Ir3Ge7-type Mo₃Sb₇ | r2SCAN | conventional cell volume (40 atoms) 890.4 Å³
ilmenite AgO₃Sb | r²SCAN+rVV10 | unit cell volume (hexagonal axes, Z = 6) 408.0 Å³
Mg [R-3m, No. 166] | PBEsol | volume of the unit cell (hexagonal axes, 9 atoms) 202.8 Å³
Co₄Ir₃Ni [C222, No. 21] | PET-OMat-S (machine-learned potential) | cell volume V 195.9 Å³ | number of atoms in the cell 16